DFT results

[GGA-PBEsol] rhombohedral Cu5Si (pentacopper silicide) (R32): ρph(300 K) in the ab plane = 7.656 μΩ-cm, ρc (phonon-limited, 300 K) = 7.219 μΩ-cm, λep = 0.291, electron mean free path λ (300 K) = 14.48 nm